When orthorhombic yttrium metaphosphate (#20) is calculated with r2SCAN, the EFG Vzz (Y) is -6.65 ×10²¹ V/m² and the Y-site field-gradient asymmetry parameter is 0.73.
When tetragonal RuRh4Pd (#123) is calculated with r2SCAN, the EFG Vzz (Ru) is -1.17 ×10²¹ V/m², the Ru-site field-gradient asymmetry parameter is 0.00, the unsigned quadrupole coupling constant (QCC) of Ru is 13.0 MHz, the highest nuclear quadrupole resonance frequency of ruthenium is 3.89 MHz, the EFG Vzz (Pd) is 1.83 ×10²¹ V/m² and the Pd-site field-gradient asymmetry parameter is 0.00.
When tetragonal MgMn2AlGe2 (#99) is calculated with r2SCAN, the EFG Vzz (Mg) is -1.04 ×10²¹ V/m², the Mg-site field-gradient asymmetry parameter is 0.00, the unsigned quadrupole coupling constant (QCC) of Mg is 5.01 MHz, the highest nuclear quadrupole resonance frequency of magnesium is 1.50 MHz, the EFG Vzz (Mn) is -0.70 ×10²¹ V/m² and the Mn-site field-gradient asymmetry parameter is 0.54.
When tetragonal Sc2MgGeC (#123) is calculated with r2SCAN, the EFG Vzz (C) is 1.31 ×10²¹ V/m² and the C-site field-gradient asymmetry parameter is 0.00.
We ran r2SCAN on tetragonal La2Rh3AgSb4 (#115) and found that its EFG Vzz (La) is -2.25 ×10²¹ V/m², its La-site field-gradient asymmetry parameter is 0.53, its unsigned quadrupole coupling constant (QCC) of La is 11.2 MHz, its highest nuclear quadrupole resonance frequency of lanthanum is 2.33 MHz, its EFG Vzz (Ag) is -1.22 ×10²¹ V/m² and its Ag-site field-gradient asymmetry parameter is 0.00.
When tetragonal CaSnSb (#129) is calculated with r2SCAN+rVV10, the EFG Vzz (Sb) is 26.6 ×10²¹ V/m², the Sb-site field-gradient asymmetry parameter is 0.00, the unsigned quadrupole coupling constant (QCC) of Sb is 349 MHz and the highest nuclear quadrupole resonance frequency of antimony is 105 MHz.
When tetragonal copper magnesium tin selenide (#82) is calculated with r2SCAN, the EFG Vzz (Mg) is -0.024 ×10²¹ V/m², the Mg-site field-gradient asymmetry parameter is 0.00, the unsigned quadrupole coupling constant (QCC) of Mg is 0.114 MHz, the highest nuclear quadrupole resonance frequency of magnesium is 0.034 MHz, the EFG Vzz (Sn) is -0.104 ×10²¹ V/m² and the Sn-site field-gradient asymmetry parameter is 0.00.
We ran r2SCAN on orthorhombic CaPdAs (#62) and found that its EFG Vzz (Ca) is 0.52 ×10²¹ V/m², its Ca-site field-gradient asymmetry parameter is 0.04, its unsigned quadrupole coupling constant (QCC) of Ca is 0.509 MHz, its highest nuclear quadrupole resonance frequency of calcium is 0.109 MHz, its EFG Vzz (As) is 7.13 ×10²¹ V/m² and its As-site field-gradient asymmetry parameter is 0.35.
We ran r2SCAN on tetragonal MgTaRu2 (#123) and found that its EFG Vzz (Mg) is 0.14 ×10²¹ V/m², its Mg-site field-gradient asymmetry parameter is 0.00, its unsigned quadrupole coupling constant (QCC) of Mg is 0.658 MHz, its highest nuclear quadrupole resonance frequency of magnesium is 0.197 MHz, its EFG Vzz (Ta) is 5.75 ×10²¹ V/m² and its Ta-site field-gradient asymmetry parameter is 0.00.
When monoclinic CdInBr2F (#11) is calculated with r2SCAN+rVV10, the EFG Vzz (F) is 2.29 ×10²¹ V/m² and the F-site field-gradient asymmetry parameter is 0.52.
When cubic SrAu4Te (#216) is calculated with r2SCAN, the EFG Vzz (Sr) is 0.00 ×10²¹ V/m² and the EFG Vzz (Te) is 0.00 ×10²¹ V/m².
When orthorhombic Rh2ZrGe (#63) is calculated with r2SCAN, the EFG Vzz (Rh) is 7.56 ×10²¹ V/m², the Rh-site field-gradient asymmetry parameter is 0.26, the EFG Vzz (Zr) is 4.37 ×10²¹ V/m², the Zr-site field-gradient asymmetry parameter is 0.32, the unsigned quadrupole coupling constant (QCC) of Zr is 18.6 MHz and the highest nuclear quadrupole resonance frequency of zirconium is 5.48 MHz.
When hexagonal TiPd3 (#194) is calculated with r2SCAN, the EFG Vzz (Ti) is -2.00 ×10²¹ V/m², the Ti-site field-gradient asymmetry parameter is 0.00, the unsigned quadrupole coupling constant (QCC) of Ti is 11.9 MHz, the highest nuclear quadrupole resonance frequency of titanium is 2.56 MHz, the EFG Vzz (Pd) is 6.29 ×10²¹ V/m² and the Pd-site field-gradient asymmetry parameter is 0.05.
We ran r2SCAN+U on tetragonal LiGdCu2F8 (#97) and found that its EFG Vzz (Li) is 0.013 ×10²¹ V/m², its Li-site field-gradient asymmetry parameter is 0.00, its unsigned quadrupole coupling constant (QCC) of Li is 0.013 MHz, its highest nuclear quadrupole resonance frequency of lithium is 0.006 MHz, its EFG Vzz (Gd) is 9.33 ×10²¹ V/m² and its Gd-site field-gradient asymmetry parameter is 0.00.
We ran r2SCAN on LaIr2B2N (I4/mmm) and found that its EFG Vzz (N) is 1.40 ×10²¹ V/m², its N-site field-gradient asymmetry parameter is 0.00, its unsigned quadrupole coupling constant (QCC) of N is 0.694 MHz and its highest nuclear quadrupole resonance frequency of nitrogen is 0.521 MHz.
When triclinic K2GeSe3 (#2) is calculated with r2SCAN+rVV10, the EFG Vzz (Ge) is -7.62 ×10²¹ V/m², the Ge-site field-gradient asymmetry parameter is 0.93, the unsigned quadrupole coupling constant (QCC) of Ge is 36.1 MHz and the highest nuclear quadrupole resonance frequency of germanium is 5.57 MHz.
We ran r2SCAN on orthorhombic VMoCoPt (#47) and found that its EFG Vzz (V) is 2.45 ×10²¹ V/m², its V-site field-gradient asymmetry parameter is 0.54, its unsigned quadrupole coupling constant (QCC) of V is 3.09 MHz, its highest nuclear quadrupole resonance frequency of vanadium is 0.641 MHz and its EFG Vzz (Mo) is -1.55 ×10²¹ V/m².
We ran r2SCAN on tetragonal Sc2Ir5GeSi2 (#127) and found that its EFG Vzz (Sc) is 3.13 ×10²¹ V/m², its Sc-site field-gradient asymmetry parameter is 0.14, its unsigned quadrupole coupling constant (QCC) of Sc is 16.6 MHz, its highest nuclear quadrupole resonance frequency of scandium is 3.56 MHz, its EFG Vzz (Ge) is -0.64 ×10²¹ V/m² and its Ge-site field-gradient asymmetry parameter is 0.00.
When EuCuSn2 (Cmcm) is calculated with r2SCAN, the EFG Vzz (Eu) is 3.95 ×10²¹ V/m², the Eu-site field-gradient asymmetry parameter is 0.68, the unsigned quadrupole coupling constant (QCC) of Eu is 86.3 MHz, the highest nuclear quadrupole resonance frequency of europium is 24.1 MHz, the EFG Vzz (Cu) is -0.92 ×10²¹ V/m² and the Cu-site field-gradient asymmetry parameter is 0.45.
We ran r2SCAN on Pb2Ac2O7 (Fd-3m) and found that its EFG Vzz (Pb) is 15.2 ×10²¹ V/m², its Pb-site field-gradient asymmetry parameter is 0.00, its EFG Vzz (Ac) is -28.0 ×10²¹ V/m² and its Ac-site field-gradient asymmetry parameter is 0.00.
When HfTiMnRh (P4mm) is calculated with r2SCAN, the EFG Vzz (Hf) is -1.80 ×10²¹ V/m², the Hf-site field-gradient asymmetry parameter is 0.00, the unsigned quadrupole coupling constant (QCC) of Hf is 146 MHz, the highest nuclear quadrupole resonance frequency of hafnium is 31.4 MHz, the EFG Vzz (Ti) is -0.11 ×10²¹ V/m² and the Ti-site field-gradient asymmetry parameter is 0.00.
When YAuOS (P2221) is calculated with r2SCAN, the EFG Vzz (S) is -9.75 ×10²¹ V/m², the S-site field-gradient asymmetry parameter is 0.58, the unsigned quadrupole coupling constant (QCC) of S is 16.4 MHz and the highest nuclear quadrupole resonance frequency of sulfur is 8.64 MHz.
We ran r2SCAN on tetragonal Pd5CuZn4 (#123) and found that its EFG Vzz (Cu) is 0.83 ×10²¹ V/m², its Cu-site field-gradient asymmetry parameter is 0.00, its unsigned quadrupole coupling constant (QCC) of Cu is 4.41 MHz and its highest nuclear quadrupole resonance frequency of copper is 2.21 MHz.
When monoclinic Mg8Pd2In (#12) is calculated with r2SCAN, the EFG Vzz (Pd) is -1.10 ×10²¹ V/m², the Pd-site field-gradient asymmetry parameter is 0.02, the unsigned quadrupole coupling constant (QCC) of Pd is 17.6 MHz, the highest nuclear quadrupole resonance frequency of palladium is 5.28 MHz, the EFG Vzz (In) is 3.30 ×10²¹ V/m² and the In-site field-gradient asymmetry parameter is 0.34.
When ZrSeI (Pmmn) is calculated with r2SCAN+rVV10, the EFG Vzz (I) is -31.1 ×10²¹ V/m², the I-site field-gradient asymmetry parameter is 0.12, the unsigned quadrupole coupling constant (QCC) of I is 517 MHz and the highest nuclear quadrupole resonance frequency of iodine is 155 MHz.
When hexagonal DyPdIn (#189) is calculated with r2SCAN, the EFG Vzz (In) is -5.98 ×10²¹ V/m², the In-site field-gradient asymmetry parameter is 0.45, the unsigned quadrupole coupling constant (QCC) of In is 112 MHz and the highest nuclear quadrupole resonance frequency of indium is 18.3 MHz.
We ran r2SCAN on Laves phase U2Fe3Ge and found that its EFG Vzz (Fe) is -1.68 ×10²¹ V/m², its Fe-site field-gradient asymmetry parameter is 0.28, its EFG Vzz (Ge) is 0.61 ×10²¹ V/m², its Ge-site field-gradient asymmetry parameter is 0.00, its unsigned quadrupole coupling constant (QCC) of Ge is 2.88 MHz and its highest nuclear quadrupole resonance frequency of germanium is 0.480 MHz.
We ran r2SCAN+rVV10 on orthorhombic CsAgThSe3 (#63) and found that its EFG Vzz (Cs) is 4.78 ×10²¹ V/m², its Cs-site field-gradient asymmetry parameter is 0.15, its unsigned quadrupole coupling constant (QCC) of Cs is 0.396 MHz, its highest nuclear quadrupole resonance frequency of cesium is 0.085 MHz, its EFG Vzz (Ag) is -2.63 ×10²¹ V/m² and its Ag-site field-gradient asymmetry parameter is 0.35.
We ran r2SCAN on TiVInC (P-6m2) and found that its EFG Vzz (Ti) is 3.16 ×10²¹ V/m², its Ti-site field-gradient asymmetry parameter is 0.00, its unsigned quadrupole coupling constant (QCC) of Ti is 18.9 MHz, its highest nuclear quadrupole resonance frequency of titanium is 4.05 MHz, its EFG Vzz (V) is 1.20 ×10²¹ V/m² and its V-site field-gradient asymmetry parameter is 0.00.
When hexagonal Th2NbB6C3 (#191) is calculated with r2SCAN, the EFG Vzz (Th) is -0.40 ×10²¹ V/m², the Th-site field-gradient asymmetry parameter is 0.00, the unsigned quadrupole coupling constant (QCC) of Th is 30.4 MHz, the highest nuclear quadrupole resonance frequency of thorium is 9.11 MHz, the EFG Vzz (Nb) is 6.11 ×10²¹ V/m² and the Nb-site field-gradient asymmetry parameter is 0.00.
When monoclinic FrTiSe2 (#15) is calculated with r2SCAN+rVV10, the EFG Vzz (Se) is 3.97 ×10²¹ V/m² and the Se-site field-gradient asymmetry parameter is 0.81.
We ran r2SCAN+rVV10 on BaAu2Bi2 (P4/nmm) and found that its EFG Vzz (Ba) is 0.81 ×10²¹ V/m², its Ba-site field-gradient asymmetry parameter is 0.00, its unsigned quadrupole coupling constant (QCC) of Ba is 4.63 MHz and its highest nuclear quadrupole resonance frequency of barium is 2.31 MHz.